First-principles data

crystal; space group; functional; absorption cross section per unit volume of a small sphere in water from 400 to 700 nm [μm²/μm³]; absorption cross section per unit volume of a small sphere in water from 700 to 1350 nm [μm²/μm³]
Ca3Si4; Immm, orthorhombic; r²SCAN; 11; 13
TiW4Si10; I4/mmm, tetragonal; r²SCAN; 5.8; 4.0